| compound | space group | functional | bulk modulus B_0 [GPa] |
|---|---|---|---|
| LaInGaSn | Pmmm | r2SCAN | 59 |